Simulation summary

DFT-r2SCAN predicts that orthorhombic LaRuGa₂ (Pnma) has a formation energy of -0.64 eV/atom.